r2SCAN+rVV10 gives MgP2O6 (space group P43212) a conventional cell volume (Z = 4) of 465.1 Å³.
PET-OMat-S (machine-learned potential) gives MnFeB (space group Ima2, No. 46) a unit cell volume (Z = 4) of 105.9 Å³.
r²SCAN gives Nb5Dy6S16 (space group Cm, No. 8) a unit cell volume of 1042 Å³, a number of atoms in the cell of 54 and a volume per atom of 19.30 Å³.
r²SCAN gives ErCuGe (space group P63mc) a unit cell volume (Z = 2) of 109.0 Å³.
GGA-PBEsol gives Au2BiScO4 (space group P-3m1) a unit cell volume of 124.6 Å³ and a number of formula units Z of 1.
r²SCAN predicts that AlLaSeS (space group Pm, No. 6) has a unit-cell volume of 186.7 Å³ and a number of atoms in the cell of 8.
r2SCAN+rVV10 predicts that Bi4Al3Ta3 (space group I-43d, No. 220) has a cell volume of 974.0 Å³, a number of atoms in the cell of 40 and a volume per atom of 24.35 Å³.
r2SCAN+rVV10 gives In2ZnSe4 (space group P3m1, No. 156) a unit-cell volume of 182.5 Å³ and a number of atoms in the cell of 7.
PW91 predicts that hexagonal Na3P has a unit-cell volume of 191.2 Å³ and a number of atoms in the cell of 8.
MS-PBEl gives WC-type RuC a cell volume of 19.59 Å³ and a number of atoms in the cell of 2.
LDA predicts that ilmenite-type SnCaO3 has a volume of the conventional unit cell (hexagonal axes) of 388.8 Å³ and a number of formula units Z of 6.
rev-vdW-DF2 gives Ag2Pt2Li (space group R-3m, No. 166) a unit cell volume (hexagonal axes, 15 atoms) of 230.4 Å³ and a volume per atom of 15.36 Å³.